First-principles data

| Compound | Symmetry | Functional | Unit cell volume (Z = 2) [Å³] |
|---|---|---|---|
| tetragonal F₅IPb₃ | No. 85 | GGA-PBE | 375.3 |